First-principles data

Er3Ir3Ga8 [Immm] by r2SCAN meta-GGA -> superconducting Tc at mu* = 0.10 in the absence of 4f moments 1.6 K, superconducting Tc at mu* = 0.16 in the absence of 4f moments 0.45 K